Calculated properties

crystal	space group	system	theory	result
CaMgP2TeSe5	P1	-	HSE06+D3	calculated energy gap 2.64 eV
Ca2La3O14Sb3	R-3m	-	DFT (r2SCAN)	conduction-band density-of-states effective mass 0.44 m₀; 300 K effective density of conduction-band states N_C 7.4e+18 per cm³; ΔE to next CB 2.25 eV; valence-band hole effective mass 3.7 m₀; density of states effective mass of holes 6.7 m₀; VB effective density of states at room temperature 4.4e+20 per cm³
Ca2MgP2	Cmc2_1	-	DFT (r2SCAN)	EFG V_zz (Mg) 0.96 ×10²¹ V/m²; magnesium electric field gradient (EFG) asymmetry parameter 0.79; size of the Mg NMR quadrupolar coupling C_Q 4.60 MHz; highest Mg NQR frequency 1.26 MHz
Cu5Zn3FeS9	P31m	-	DFT (r2SCAN)	bulk elastic modulus 83 GPa
AsMg2	I4/mmm	-	DFT (r2SCAN)	light transmittance τ_v of a 10 nm layer 19 %; hyperbolic window width 0.07 eV; mean imaginary part of the interband dielectric function from 800 to 2500 nm 1.2
AgCaF6Ru	P4_2nm	-	DFT (r2SCAN)	EFG V_zz (Ag) 3.18 ×10²¹ V/m²; silver electric field gradient (EFG) asymmetry parameter 0.96; EFG V_zz (Ca) 2.00 ×10²¹ V/m²; calcium electric field gradient (EFG) asymmetry parameter 0.01; size of the Ca NMR quadrupolar coupling C_Q 1.97 MHz; highest Ca NQR frequency 0.423 MHz
antimonene monolayer supported on Ag (110)	-	-	r²SCAN+rVV10	unrelaxed work of adhesion 0.913 J/m2; out-of-plane spacing between the 2D layer and the electrode 2.39 Å; WF of the contact 4.19 eV; vacuum-level shift ΔE_vac upon sheet adsorption -0.0679 eV
AlAu2	-	(001)-oriented film, around 11 angstroms thick, outermost gold swapped out for zinc	hybrid DFT (HSE06)	calculated energy gap 0.00 eV